DFT results

Task: estimate the AMSET (r2SCAN's bands fitted to HSE06's, with spin-orbit coupling) result for Na5AgI4 (I4/mmm).
Answer: μh (p = 10¹⁹ cm⁻³, 300 K, AMSET) 25 cm2/V·s